1. GaInSSe2 (R3m): rVV10 computed band gap Eg 0.3 eV